Simulation summary

When Rb2Y4Cu4S9 (space group C2/m, no. 12) is calculated with r2SCAN shifted to the HSE06 gap, the calculated absorption edge offset above E_g is 1.07 eV, the direct absorption onset at α = 10 μm⁻¹ is 3.35 eV, the direct absorption coefficient at 589 nm is 0.29 per μm and the theoretical maximum power conversion efficiency of a 0.5 μm thick solar cell from direct absorption is 8.3 %.

We ran HSE06 on C7H9FO2 (space group C2/c, no. 15) and found that its calculated direct band gap is 3.57 eV and its calculated band gap including spin-orbit coupling is 3.57 eV.

When Mg4Au3Pb (space group R-3m, no. 166) is calculated with PBEsol, the atomic volume is 19.0 Å3/atom.

We ran r2SCAN on Zr2Pd2Ag (space group P4/mbm, no. 127) and found that its Zr–Pd nearest-neighbor distance is 2.69 Å and its Pd–Ag nearest-neighbor distance is 2.94 Å.

We ran r2SCAN+rVV10 on RbTlAgCl6 (space group C2, no. 5) and found that its magnetic moment is 0.00 μB per atom.

We ran r2SCAN+rVV10 on In2VTe4 (space group P-3m1, no. 164) (at 300 K) and found that its cutoff frequency for 50% of the phonon heat transport in 100 nm grains is 45 cm-1 and its cutoff frequency for 90% of the phonon heat transport in 100 nm grains is 79 cm-1.

When Nb3MnB7 (space group Cmcm, no. 63) is calculated with r2SCAN, the modulus of rigidity (G) is 208 GPa, the Young's modulus E is 500 GPa, the negative ratio of transverse to axial strain is 0.20, the mass density is 6.77 g/cm3, the bulk modulus (K) is 278 GPa and the elastic anisotropy (universal index) is 0.01.

When Ca2AlVO5 (space group Cm, no. 8) is calculated with HSE06, the calculated direct band gap is 2.78 eV.

We ran r2SCAN on La4Cd2TlIn (space group R-3m, no. 166) and found that its Fermi-level density of states g(E_F) in the presence of SOC is 0.55 per eV per atom.

We ran r2SCAN on RbHSO4 (space group P21/c) and found that its absolute value of eQV_zz/h at the hydrogen nucleus is 0.174 MHz, its highest ν_NQR(H) is 0.137 MHz, its principal EFG component V_zz at the S site is 5.51 ×10²¹ V/m², its η_Q(S) is 0.27, its absolute value of eQV_zz/h at the sulfur nucleus is 9.25 MHz and its highest ν_NQR(S) is 4.68 MHz.

When Sr2Cu (space group I4/mcm, no. 140) is calculated with HISS, the calculated E_g is 0.00 eV.

We ran r2SCAN+rVV10 on TiRu(110) covered by Mo(110) and found that its interfacial work of separation is 6.12 J/m², its minimum atom–atom distance between film and substrate is 2.70 Å and its contact potential difference Φ(Mo) − Φ(TiRu) is 0.209 eV.

When Y5BSe4 (space group I4/m, no. 87) is calculated with r2SCAN, the unscreened plasma energy of the conduction electrons is 3.82 eV, the minimum unscreened plasma energy over polarizations is 3.63 eV, the energy of the lowest-lying plasmon is 16.60 eV, the solar absorptance α_s (opaque) is 62 %, the visible light transmission (VLT) through a 10 nm film is 62 % and the hyperbolic bandwidth is 0.00 eV.

We ran r2SCAN on Sc4Ni3Ir (space group Pmmm, no. 47) and found that its ρλ figure of merit along the worst transport axis is 11.4 ×10⁻¹⁶ Ω m².

When C16H4Cl4N4 (space group P-1, no. 2) is calculated with HSE06+D3(BJ), the calculated min. direct gap is 2.298 eV.

When B2 VRu (space group Pm-3m, no. 221) is calculated with r2SCAN (remark: doubtful; without LO-TO splitting), the ω_max(Γ) is 70 cm-1.

When the LaLu0.75In0.25O3/LaScO3 heterojunction on a (001) LaScO3 substrate is calculated with a dielectric-dependent hybrid with spin–orbit coupling (remark: this method failed a lab check: barrier for electrons), the conduction band lineup (LaScO3 measured from LaLu0.75In0.25O3) is -0.284 eV.

We ran r2SCAN on Pt2CoGa (space group I4/mmm, no. 139) and found that its bulk modulus K is 213 GPa.

We ran rVV10 on YbOCl (space group R-3m, no. 166) (at 2 GPa) (remark: without LO-TO splitting) and found that its ω_max(Γ) is 443 cm-1.

We ran PET-OMat-S (machine-learned potential) on SnAu (space group R-3m, no. 166) and found that its relative total energy (P63/mmc phase taken as zero) is 55.66 meV atom⁻¹.

When La2PtAu2 (space group C2/m, no. 12) is calculated with r2SCAN, the R(450 nm) is 37 %, the R(550 nm) is 42 %, the R(633 nm) is 48 % and the R(650 nm) is 50 %.

We ran r2SCAN with HSE06 band edges on crystalline CuZn on amorphous HfO2 with 7 O/nm² between them (remark: a learned potential made the glass; doubtful) and found that its hole injection barrier is 3.10 eV.

When NbCo4Cu (space group F-43m, no. 216) is calculated with r2SCAN with spin–orbit coupling, the total spin magnetisation (μ₀M_spin) is 0.89 T.

We ran r2SCAN+U on AlTi2O5 (space group Cmcm) and found that its calculated E_g is 0.19 eV.

We ran r2SCAN on the Ir 4f core level of IrSn4 (space group P3121, no. 152) (reference: iridium, in space group 225) and found that its BE relative to E_F is 60.23 eV, its core-level shift is -0.57 eV, its initial-state CLS is -0.87 eV and its final-state contribution to the core-level shift is 0.30 eV.

We ran r2SCAN on CaPd6Pt6 (space group Immm, no. 71) and found that its E_f is -0.24 eV atom⁻¹.

We ran HSE06 on a lanthanum atom occupying a scandium lattice site in perovskite YScO3 (25% La) and found that its cell parameter a is 5.758 Å, its cell length b is 8.376 Å, its c-axis length is 5.467 Å, its mean dopant-site bond length (CN = 6) is 2.361 Å and its atomic volume change ΔΩ/Ω_0 is 8.025 %.

When Pd7Ge2Te (space group I4/mmm, no. 139) is calculated with r2SCAN, the Fermi-level density of states g(E_F) in the presence of SOC is 0.34 per eV per atom.

When Ta2HfW5 (space group Pmm2, no. 25) is calculated with r2SCAN, the electron-phonon coupling strength λ is 0.955 and the electron mean free path (EMFP) at 300 K is 2.126 nm.

When C on Sb's site in orthorhombic Sb2Se3 (space group Pnma) (site 4c at 0.36 0.25 0.96) is calculated with DD-RSH-CAM, the (+/0) level relative to the valence band maximum is 0.97 eV, the (+/0) level's depth below the conduction band minimum is 0.41 eV, the (0/−) level relative to the valence band maximum is 1.30 eV and the (0/−) level's depth below the conduction band minimum is 0.09 eV.

When P21/m ZrSe3(001) on Pbcn BiVO4(010) is calculated with r2SCAN+rVV10 with HSE06 band edges, the valence band lineup (ZrSe3 measured from BiVO4) is 2.23 eV.

When C10H4BrFO3 (space group P212121, no. 19) is calculated with r2SCAN+rVV10, the principal EFG component V_zz at the Br site is 80.2 ×10²¹ V/m², the η_Q(Br) is 0.13, the absolute value of eQV_zz/h at the bromine nucleus is 599 MHz, the highest ν_NQR(Br) is 300 MHz, the principal EFG component V_zz at the F site is 27.6 ×10²¹ V/m² and the η_Q(F) is 0.22.